Computed values

Compound	Symmetry	Method	Result
Pb₃Br₇	C2/m	r2SCAN+rVV10	total spin moment 0.00 μB/formula unit
Ti₃CrCo₂	Cmmm	r2SCAN+rVV10	total magnetic moment per formula unit 2.08 μB